DFT results

Mg<sub>6</sub>PtCu<sub>2</sub> [Immm, No. 71] was studied in r2SCAN meta-GGA, where its permittivity at 633 nm (ε1) equals -20 and its permittivity at 633 nm (ε2) equals 14.